Computed values

- Sr4Se2BrCl3 in Cm: G0W0+BSE binding energy of the lowest direct exciton 0.692 eV, refractive index at 589 nm with excitons 1.968
- CH8N4O4Te in P-1: HSE06+BSE binding energy of the lowest direct exciton 2.026 eV, energy of the lowest bright exciton 3.374 eV